DFT results

We ran r2SCAN+U on ULiRbCl5 [C2/c] and found that its M_tot per f.u. is 3.00 Bohr magnetons.
When CoIrTi6 [I4/mmm] is calculated with DFT-r2SCAN (remark: another spin order may be lower), the magnetic moment is 1.10 μB per formula unit.
When C20H20Br2CuN4O4 [P-1] is calculated with r2SCAN+rVV10, the magnetic moment is 0.00 μB per formula unit.
When SnGeSeS [R3m] is calculated with DFT-r2SCAN, the magnetic moment is 0.00 μB/formula unit.
We ran DFT-r2SCAN on HfGaOSe2 [R3m] and found that its magnetic moment is 0.00 μB per formula unit.
When Ca2N [R-3m] is calculated with DFT-PBE, the net magnetic moment is 0.00 μB per formula unit.
When Cu2Se [P4_32_12] is calculated with DFT-r2SCAN, the magnetic moment per formula unit is 0.00 μB.
When SnNi5Si4 [Cmc2_1] is calculated with DFT-PBEsol, the M_tot per f.u. is 0.00 Bohr magnetons.
When Nd2O3 [P-3m1] is calculated with WC (remark: other calculations of this phase find no net moment), the total magnetic moment per formula unit is 6.0 μB.
We ran DFT-r2SCAN on AlTi3C2 [P6_3/mmc] and found that its total magnetic moment is 0.00 μB/formula unit.
When B20 RuGe is calculated with DFT-PBEsol, the total magnetic moment is 0.00 μB per formula unit.
When Gd2Ca3Sb3O14 [C2/m] is calculated with DFT-r2SCAN, the magnetic moment per formula unit is 13.00 μB.
When TlPtHfLi [F-43m] is calculated with r2SCAN+rVV10, the net magnetic moment is 0.00 μB/formula unit.
We ran r2SCAN+U on SrMnSi2O6 [C2/c] and found that its net moment per formula unit is 0.00 μB.
We ran DFT-PBE on Pt4CaSi4 [I422] and found that its net magnetic moment is 0.00 μB/formula unit.
We ran DFT-r2SCAN on Nb3V5 [Cmmm] (remark: the magnetic order is undecided) and found that its magnetic moment per formula unit is 0.00 μB.